## Zn3MgS4 in I-42m, at 600 K
r²SCAN results
lattice thermal conductivity (a): 8.2 W/(m K)
lattice thermal conductivity (b): 8.2 W/(m K)
lattice thermal conductivity (c): 8.2 W/(m K)

## NaSm3GeS7 in P63, at 600 K
r²SCAN results
lattice thermal conductivity: 1.2 W/(m K)
isotopically pure lattice thermal conductivity: 1.2 W/(m K)
lattice thermal conductivity in 100 nm grains: 0.96 W/(m K)
lattice thermal diffusivity: 0.62 mm²/s
isochoric heat capacity: 1.87 MJ/(m³ K)
heat capacity weighted anharmonic linewidth percent of frequency: 4.0

## NbLa2RbO6 in C2/m, at 300 K
r²SCAN results
lattice thermal conductivity (a): 3.3 W/(m K)
lattice thermal conductivity (b): 4.2 W/(m K)
lattice thermal conductivity (c): 2.7 W/(m K)

## Ge2P2S6 in P21/c, at 300 K
r²SCAN results
lattice thermal conductivity (a): 2.8 W/(m K)
lattice thermal conductivity (b): 0.95 W/(m K)
lattice thermal conductivity (c): 1.7 W/(m K)

## KLiPO3F·H2O in P2_1/c, at 300 K
r²SCAN results
lattice thermal conductivity: 1.1 W/(m K)
isotopically pure lattice thermal conductivity: 1.1 W/(m K)
lattice thermal conductivity in 100 nm grains: 1.1 W/(m K)
lattice thermal diffusivity: 0.52 mm²/s
isochoric heat capacity: 2.21 MJ/(m³ K)

## Sc3AsTe3 in P2_1/m, at 300 K
r2SCAN+rVV10 results
lattice thermal conductivity (a): 3.5 W/(m K)
lattice thermal conductivity (b): 6.4 W/(m K)
lattice thermal conductivity (c): 3.5 W/(m K)

## SnMn5O12 in C2/m, at 600 K
r2SCAN+U+rVV10 results
lattice thermal conductivity: 18 W/(m K)
isotopically pure lattice thermal conductivity: 18 W/(m K)
lattice thermal conductivity in 100 nm grains: 14 W/(m K)
lattice thermal diffusivity: 5.2 mm²/s
isochoric heat capacity: 3.46 MJ/(m³ K)
heat capacity weighted anharmonic linewidth percent of frequency: 1.6

## Ca4GeSe5 in I4, at 300 K
r2SCAN+rVV10 results
lattice thermal conductivity (a): 2.4 W/(m K)
lattice thermal conductivity (b): 2.4 W/(m K)
lattice thermal conductivity (c): 2.5 W/(m K)

## AlLi3SiO5 in Pna2_1, at 600 K
r²SCAN results
lattice thermal conductivity: 6.7 W/(m K)
isotopically pure lattice thermal conductivity: 6.7 W/(m K)
lattice thermal conductivity in 100 nm grains: 5.1 W/(m K)
lattice thermal diffusivity: 1.8 mm²/s
isochoric heat capacity: 3.69 MJ/(m³ K)
heat capacity weighted anharmonic linewidth percent of frequency: 2.7

## CdAsP in I212121, at 300 K
r²SCAN results
lattice thermal conductivity (a): 5.6 W/(m K)
lattice thermal conductivity (b): 3.3 W/(m K)
lattice thermal conductivity (c): 3.8 W/(m K)

## alpha-neodymium metaborate, at 600 K
r²SCAN results
lattice thermal conductivity (a): 4.6 W/(m K)
lattice thermal conductivity (b): 2.0 W/(m K)
lattice thermal conductivity (c): 2.1 W/(m K)

## tin(II) tetraborate in Pmn2_1, at 300 K
r²SCAN results
lattice thermal conductivity: 6.8 W/(m K)
isotopically pure lattice thermal conductivity: 7.0 W/(m K)
lattice thermal conductivity in 100 nm grains: 5.3 W/(m K)
lattice thermal diffusivity: 2.7 mm²/s
isochoric heat capacity: 2.53 MJ/(m³ K)
heat capacity weighted anharmonic linewidth percent of frequency: 1.1

## Zn2Sn2As3N in C2, at 600 K
r²SCAN results
lattice thermal conductivity (a): 4.7 W/(m K)
lattice thermal conductivity (b): 4.4 W/(m K)
lattice thermal conductivity (c): 4.4 W/(m K)

## strontium tetrafluoroberyllate in P2_1/c, at 300 K
r²SCAN results
lattice thermal conductivity: 1.2 W/(m K)
isotopically pure lattice thermal conductivity: 1.2 W/(m K)
lattice thermal conductivity in 100 nm grains: 1.2 W/(m K)
lattice thermal diffusivity: 0.48 mm²/s
isochoric heat capacity: 2.61 MJ/(m³ K)
heat capacity weighted anharmonic linewidth percent of frequency: 5.8

## tetragonal lithium ytterbium tetrafluoride, at 300 K
r²SCAN results
lattice thermal conductivity: 5.4 W/(m K)
isotopically pure lattice thermal conductivity: 5.4 W/(m K)
lattice thermal conductivity in 100 nm grains: 3.6 W/(m K)
lattice thermal diffusivity: 1.8 mm²/s
isochoric heat capacity: 3.02 MJ/(m³ K)
heat capacity weighted anharmonic linewidth percent of frequency: 2.2

## Pb8ZnB6O18 in R-3, at 300 K
r²SCAN results
lattice thermal conductivity: 0.71 W/(m K)
isotopically pure lattice thermal conductivity: 0.72 W/(m K)
lattice thermal conductivity in 100 nm grains: 0.68 W/(m K)
lattice thermal diffusivity: 0.36 mm²/s
isochoric heat capacity: 2.01 MJ/(m³ K)

## TaFeBa4O8 in Cmmm, at 600 K
r2SCAN+U results
lattice thermal conductivity (a): 2.6 W/(m K)
lattice thermal conductivity (b): 1.9 W/(m K)
lattice thermal conductivity (c): 2.5 W/(m K)

## CrAsTe in P2_13, at 600 K
r²SCAN results
lattice thermal conductivity: 7.3 W/(m K)
isotopically pure lattice thermal conductivity: 7.4 W/(m K)
lattice thermal conductivity in 100 nm grains: 4.4 W/(m K)
lattice thermal diffusivity: 3.9 mm²/s
isochoric heat capacity: 1.88 MJ/(m³ K)
heat capacity weighted anharmonic linewidth percent of frequency: 1.1

## Cd3HgS4 in Pmn2_1, at 300 K
r2SCAN+rVV10 results
lattice thermal conductivity (a): 1.8 W/(m K)
lattice thermal conductivity (b): 1.5 W/(m K)
lattice thermal conductivity (c): 1.8 W/(m K)

## orthorhombic zinc(II) chloride, at 300 K
r2SCAN+rVV10 results
lattice thermal conductivity: 0.93 W/(m K)
isotopically pure lattice thermal conductivity: 0.94 W/(m K)
lattice thermal conductivity in 100 nm grains: 0.80 W/(m K)
lattice thermal diffusivity: 0.59 mm²/s
isochoric heat capacity: 1.59 MJ/(m³ K)
heat capacity weighted anharmonic linewidth percent of frequency: 3.0

## diniobium pentoxide in P2_1/m, at 600 K
r2SCAN+rVV10 results
lattice thermal conductivity (b): 5.6 W/(m K)

## yttrium thiophosphate in P-1, at 300 K
r2SCAN+rVV10 results
lattice thermal conductivity: 2.3 W/(m K)
isotopically pure lattice thermal conductivity: 2.3 W/(m K)
lattice thermal conductivity in 100 nm grains: 1.7 W/(m K)
lattice thermal diffusivity: 1.6 mm²/s
isochoric heat capacity: 1.50 MJ/(m³ K)
heat capacity weighted anharmonic linewidth percent of frequency: 1.8

## Ru2MgSr6O12 in C2/m, at 300 K
r²SCAN results
lattice thermal conductivity: 3.4 W/(m K)
isotopically pure lattice thermal conductivity: 3.4 W/(m K)
lattice thermal conductivity in 100 nm grains: 2.5 W/(m K)
lattice thermal diffusivity: 1.4 mm²/s
isochoric heat capacity: 2.46 MJ/(m³ K)
heat capacity weighted anharmonic linewidth percent of frequency: 3.0

## BiIn2Se4 in P4/nnc, at 600 K
r2SCAN+rVV10 results
lattice thermal conductivity (a): 0.75 W/(m K)
lattice thermal conductivity (b): 0.75 W/(m K)
lattice thermal conductivity (c): 1.3 W/(m K)

## chromium(III) tetraphosphate in P2_1/c, at 600 K
r2SCAN+U results
lattice thermal conductivity (a): 1.7 W/(m K)
lattice thermal conductivity (b): 2.0 W/(m K)
lattice thermal conductivity (c): 1.8 W/(m K)

## GaCa3N3 in P6_3/m, at 300 K
r²SCAN results
lattice thermal conductivity: 7.6 W/(m K)
isotopically pure lattice thermal conductivity: 7.6 W/(m K)
lattice thermal conductivity in 100 nm grains: 4.5 W/(m K)
lattice thermal diffusivity: 3.6 mm²/s
isochoric heat capacity: 2.12 MJ/(m³ K)
heat capacity weighted anharmonic linewidth percent of frequency: 1.5

## Cs2LiScCl6 in R-3m, at 300 K
r2SCAN+rVV10 results
lattice thermal conductivity: 0.69 W/(m K)
isotopically pure lattice thermal conductivity: 0.69 W/(m K)
lattice thermal conductivity in 100 nm grains: 0.61 W/(m K)
lattice thermal diffusivity: 0.47 mm²/s
isochoric heat capacity: 1.46 MJ/(m³ K)
heat capacity weighted anharmonic linewidth percent of frequency: 7.4

## GaFe2AgTe4 in I-42m, at 300 K
r2SCAN+rVV10 results
lattice thermal conductivity (a): 3.9 W/(m K)
lattice thermal conductivity (b): 3.9 W/(m K)
lattice thermal conductivity (c): 3.5 W/(m K)

## Ga3SiCN3 in Pm, at 600 K
r²SCAN results
lattice thermal conductivity (a): 47 W/(m K)
lattice thermal conductivity (b): 62 W/(m K)
lattice thermal conductivity (c): 49 W/(m K)

## magnesium orthogermanate in Imma, at 600 K
r²SCAN results
lattice thermal conductivity: 9.3 W/(m K)
isotopically pure lattice thermal conductivity: 9.3 W/(m K)
lattice thermal conductivity in 100 nm grains: 6.4 W/(m K)
lattice thermal diffusivity: 2.5 mm²/s
isochoric heat capacity: 3.65 MJ/(m³ K)
heat capacity weighted anharmonic linewidth percent of frequency: 2.9

## lutetium monosilicate in P2_1/c, at 300 K
r²SCAN results
lattice thermal conductivity (a): 3.0 W/(m K)
lattice thermal conductivity (b): 4.7 W/(m K)
lattice thermal conductivity (c): 3.8 W/(m K)
expt.: Lu2SiO5 (monoclinic C, C2/c): thermal conductivity 5.3 W/(m K) (single crystal)

## MgVO5As in P2_12_12_1, at 600 K
r²SCAN results
lattice thermal conductivity (a): 1.1 W/(m K)
lattice thermal conductivity (b): 1.1 W/(m K)
lattice thermal conductivity (c): 1.6 W/(m K)